Calculated properties

With G₀W₀@r2SCAN, before the exciton, we obtain for CsInSiF6 [#216] a computed fundamental gap from G0W0 without electron–hole interaction of 8.36 eV.